Simulation summary

compound & space group & theory & result \\
\hline
Mg3Hf2TiN6 & C2/m & HSE06 & cell volume (Z = 2) 257.4 Å³ \\
InGa5B2P8 & R3m & PBEsol & cell volume (hexagonal axes, 48 atoms) 888.5 Å³ \\
InGaAl5N7 & R3m & PET-OMAD-S (machine-learned potential) & cell volume (hexagonal axes, 42 atoms) 474.1 Å³; volume per atom 11.29 Å³ \\
Li2TiMoO6 & R3 & PET-MAD-S 1.6+D3(BJ) (machine-learned potential) & cell volume (hexagonal axes) 295.6 Å³; number of formula units Z 3; volume per atom 9.855 Å³ \\
RbKSeS & P3m1 & r²SCAN & cell volume (4 atoms) 139.7 Å³ \\
tetragonal strontium stannate & I4/mcm & rigid-ion Morse (force field) & cell volume (20 atoms) 267.6 Å³; volume per atom 13.38 Å³ \\
EuTl2 & P63/mmc & r²SCAN & cell volume (Z = 2) 180.7 Å³ \\
6H-silicon carbide & - & r2SCAN+D3(BJ) & cell volume (Z = 6) 122.8 Å³; volume per atom 10.23 Å³ \\
YZrAl & P4/nmm & HSE12s+SOC & cell volume (Z = 2) 150.7 Å³ \\
MnHgSSe & P3m1 & MACE-MPA-0 (machine-learned potential) & cell volume 106.9 Å³; number of formula units Z 1; volume per atom 26.73 Å³ \\
rhombohedral potassium niobium oxide & R3m & LDA & cell volume (hexagonal axes, 15 atoms) 185.4 Å³ \\
Nb2GeAs & P6_3/mmc & r²SCAN & cell volume (Z = 2) 144.7 Å³ \\
Hg2PBr & P3m1 & PBE & cell volume (Z = 1) 109.3 Å³; volume per atom 27.32 Å³ \\
pyrite-type platinum diantimonide & Pa-3 & r2SCAN+rVV10 & cell volume 271.8 Å³; number of atoms in the cell 12 \\
NbSiGeC & R3m & WC & cell volume (hexagonal axes, 12 atoms) 201.5 Å³ \\
SrLaAlTiO6 & Pmmm & r²SCAN & cell volume 113.9 Å³; number of formula units Z 1 \\